{"formula": "BiPbF5", "sg": "#15", "xc": "SevenNet-0 (machine-learned potential)", "formation energy [eV per atom]": -2.36}
{"formula": "Cu2ZnSiS4", "sg": "Pc", "xc": "PBEsol", "hole mass (harmonic mean over directions) [m_e]": 0.661}
{"formula": "Sn3Rh3Fe2Ti3", "sg": "#156", "case": "double counting: fixed, bands: r2scan, kelvin: 600", "xc": "r²SCAN+DMFT at 600 K with a fixed double counting, paramagnetic", "paramagnet's gap by DMFT [eV]": 0.0, "paramagnet's largest lasting local moment along one axis by DMFT [μB]": 0.91, "largest instantaneous local moment along one axis by DMFT [μB]": 1.83}
{"formula": "RhIrMo2", "sg": "#123", "case": "under biaxial strain of +1.6% in the (001) plane", "xc": "MACE-MPA-0 (machine-learned potential)", "lowest optical phonon at the zone centre (negative if imaginary) [cm⁻¹]": 83.38}